Computed values

| Formula | Space group | Method | Result |
|---|---|---|---|
| CdClHgSb | Pmma | r2SCAN+rVV10 | volume of the conventional unit cell (16 atoms) 529.6 Å³; volume per atom 33.10 Å³ |
| MoN$_4$Nb$_2$Ti | P-3m1 | PET-OMat-S (machine-learned potential) | volume of the conventional unit cell 84.36 Å³; number of atoms in the cell 8; volume per atom 10.54 Å³ |